Simulation summary

Formula  Symmetry  Functional  Result
HfIr2Cu  P4/mmm  r2SCAN  formation energy relative to the convex hull 51 meV atom⁻¹; atomization energy per atom 6.77 eV/atom; DOS at EF 0.87 per eV per atom; γ_band 8.16 mJ/(mol K²); density ρ 17.51 g/cm^3; spin-orbit-corrected formation energy per atom -0.639 eV/atom
CaZn2Ga4  C2/m  r2SCAN  formation energy relative to the convex hull 90 meV atom⁻¹; atomization energy per atom 2.57 eV/atom; DOS at EF 0.19 per eV per atom; γ_band 3.08 mJ/(mol K²); density ρ 5.78 g/cm^3